DFT results

At the r2SCAN level, Cd2GeAs4 in #62 shows an occupied As 4s band center relative to the valence band maximum of -11.00 eV, a 4p orbital population per As atom (occupied states) of 3.8 and an occupied As 4p band center relative to the valence band maximum of -3.18 eV.